Simulation summary

[PBEsol+D3(BJ)] γ-indium monoselenide: volume = 28 Å³/atom
[r2SCAN+rVV10] NaCaBr3 [R-3]: volume = 30 Å³/atom
[r2SCAN] Rh2Pd2SbAs [P4mm]: volume = 17 Å³/atom
[SevenNet-l3i5 (machine-learned potential)] MgPb3Sn2Se6 [P3m1], -2% uniaxial strain along [11-20]: volume = 28 Å³/atom